Simulation summary

In6Sb3PAs2 (space group P3m1); PET-OMAD-S+D3(BJ) (machine-learned potential); volume of the conventional unit cell 357.4 Å³; number of atoms in the cell 12; volume per atom 29.79 Å³
Y2SiO4S (space group Pbcm); r²SCAN; volume of the conventional unit cell (Z = 4) 447.4 Å³